At the DFT-r2SCAN level, YbNiSi2 (Cmcm) shows a resistivity times mean free path along worst axis of 20.8 ×10⁻¹⁶ Ω m².